Calculated properties

intermetallic Sc2Co in I4/mmm
functional: r²SCAN
R(450 nm): 44 %
R(550 nm): 47 %
R(633 nm): 51 %
R(650 nm): 50 %

intermetallic Ba3Pd4Ga4 in I-43m
functional: r²SCAN
R(450 nm): 46 %
R(550 nm): 41 %
R(633 nm): 52 %
R(650 nm): 55 %

NbSb2 (niobium antimonide) in C2/m
functional: r²SCAN
R(450 nm): 52 %
R(550 nm): 49 %
R(633 nm): 49 %
R(650 nm): 49 %

intermetallic BaMgPd2Ga2 in P-3m1
functional: r²SCAN
R(450 nm): 46 %
R(550 nm): 65 %
R(633 nm): 65 %
R(650 nm): 64 %

Y4Mg3Ir2 in P2/m
functional: r²SCAN
R(450 nm): 52 %
R(550 nm): 56 %
R(633 nm): 57 %
R(650 nm): 57 %

intermetallic Mg5PdSn in P4/mmm
functional: r²SCAN
R(450 nm): 66 %
R(550 nm): 54 %
R(633 nm): 49 %
R(650 nm): 50 %

intermetallic Zr2NbBi in P4/mmm
functional: r²SCAN
R(450 nm): 53 %
R(550 nm): 53 %
R(633 nm): 53 %
R(650 nm): 53 %

intermetallic Rh6CuZn5 in Immm
functional: r²SCAN
R(450 nm): 53 %
R(550 nm): 49 %
R(633 nm): 48 %
R(650 nm): 50 %

BaLa3Mn4O12 (barium lanthanum manganese oxide) in Im-3m
functional: r2SCAN+U
R(450 nm): 6 %
R(550 nm): 16 %
R(633 nm): 23 %
R(650 nm): 24 %

intermetallic Ca2Au3GaAl4 in P-4m2
functional: r²SCAN
R(450 nm): 54 %
R(550 nm): 65 %
R(633 nm): 68 %
R(650 nm): 67 %

NbVB3 (niobium vanadium boride) in Cmcm
functional: r²SCAN
R(450 nm): 50 %
R(550 nm): 56 %
R(633 nm): 57 %
R(650 nm): 58 %

Sc3AlGe2 in Immm
functional: r²SCAN
R(450 nm): 43 %
R(550 nm): 42 %
R(633 nm): 47 %
R(650 nm): 48 %

intermetallic YAlSn in Cmcm
functional: r²SCAN
R(450 nm): 54 %
R(550 nm): 54 %
R(633 nm): 55 %
R(650 nm): 55 %

La2AuGa3 in Pmm2
functional: r²SCAN
R(450 nm): 43 %
R(550 nm): 44 %
R(633 nm): 44 %
R(650 nm): 44 %

Ba5Se4Br in Immm
functional: r2SCAN+rVV10
R(450 nm): 14 %
R(550 nm): 10 %
R(633 nm): 8 %
R(650 nm): 7 %

intermetallic Ni3Rh2 in Immm
functional: r²SCAN
R(450 nm): 70 %
R(550 nm): 70 %
R(633 nm): 72 %
R(650 nm): 72 %

intermetallic V3Mn2 in P4/mmm
functional: r²SCAN
R(450 nm): 50 %
R(550 nm): 51 %
R(633 nm): 50 %
R(650 nm): 50 %

La2AgZn5 in Cmcm
functional: r²SCAN
R(450 nm): 58 %
R(550 nm): 58 %
R(633 nm): 60 %
R(650 nm): 61 %

Ba2Pt6GeB in R-3m
functional: r²SCAN
R(450 nm): 51 %
R(550 nm): 53 %
R(633 nm): 54 %
R(650 nm): 54 %

intermetallic Sc6Ir5Zn in Immm
functional: r²SCAN
R(450 nm): 32 %
R(550 nm): 47 %
R(633 nm): 61 %
R(650 nm): 64 %

Mg4GaSn in C2/m
functional: r²SCAN
R(450 nm): 82 %
R(550 nm): 80 %
R(633 nm): 74 %
R(650 nm): 72 %

intermetallic Mg12AuIn3 in P4/mmm
functional: r²SCAN
R(450 nm): 80 %
R(550 nm): 82 %
R(633 nm): 85 %
R(650 nm): 86 %

Rh3PtBi4 in P2/m
functional: r²SCAN
R(450 nm): 48 %
R(550 nm): 54 %
R(633 nm): 63 %
R(650 nm): 64 %

Pr2Ir3Ge5 (praseodymium iridium germanide) in Ibam
functional: r²SCAN
R(450 nm): 43 %
R(550 nm): 42 %
R(633 nm): 44 %
R(650 nm): 44 %